We ran r2SCAN+rVV10 on Cu(111) in contact with β-YF3-structured YF₃(111) (remark: this method failed a lab check: a work of adhesion's change between two substrates) and found that its ideal work of separation is 0.54 J/m^2, its work of adhesion Wad (at most 2γ_metal) is 0.54 J/m^2 and its contact angle is 135 degrees.

When Fm-3m PbF2(111) on R-3c Al2O3(0001) is calculated with r2SCAN+rVV10, the ideal work of separation is 1.46 J/m^2, the shortest distance across the interface is 1.79 Å and the interface dipole is -0.204 eV.

When InP(110) deposited on BaZrO₃(110) is calculated with r2SCAN+rVV10, the ideal work of separation is 1.24 J/m^2, the shortest distance across the interface is 2.18 Å and the interface dipole is 1.27 eV.

We ran r2SCAN+rVV10 on P-6m2 WN(0001) on I4/mmm WSi2(110), fit 3 and found that its ideal work of separation is 5.62 J/m^2, its shortest distance across the interface is 2.45 Å and its work function of the film minus that of the substrate is 0.964 eV.

We ran r2SCAN+rVV10 on Y₄C₅(110) deposited on Lu₂Ti₂O₇(100) (remark: this method failed a lab check: work of separation) and found that its ideal work of separation is 1.97 J/m^2.

When V₂GaC(0001) deposited on WC(10-10), coincidence cell 3 is calculated with r2SCAN+rVV10, the ideal work of separation is 6.57 J/m^2, the shortest distance across the interface is 1.90 Å and the work function of the film minus that of the substrate is -0.569 eV.

We ran r2SCAN+rVV10 on PdSe₂(001) deposited on GaSb(110) and found that its ideal work of separation is 0.28 J/m^2, its shortest distance across the interface is 2.67 Å and its interface dipole is 0.37 eV.

When R-3m RbDyO2(10-14) on Cmcm Ta3N5(001) is calculated with r2SCAN+rVV10, the ideal work of separation is 1.56 J/m^2, the shortest distance across the interface is 1.96 Å and the interface dipole is -2.55 eV.

When TiAl(110) deposited on ZnCl₂(010) is calculated with r2SCAN+rVV10 (remark: this method failed a lab check: work of separation), the ideal work of separation is 1.05 J/m^2.

We ran r2SCAN+rVV10 on Pt(110) deposited on NdHg(110), coincidence cell 2 and found that its ideal work of separation is 4.58 J/m^2, its shortest distance across the interface is 2.76 Å and its work function of the film minus that of the substrate is 2.10 eV.

When SnS₂(0001) deposited on Bi₂Se₃(0001), coincidence cell 2 is calculated with r2SCAN+rVV10, the ideal work of separation is 0.223 J/m^2, the shortest distance across the interface is 3.40 Å and the interface dipole is 0.0179 eV.

We ran r2SCAN+rVV10 on ZnTe(100) deposited on CuAlTe₂(001), coincidence cell 3 and found that its work of separation W_sep is 1.72 J/m^2, its minimum film–substrate interatomic distance is 2.56 Å and its interface dipole is 0.04 eV.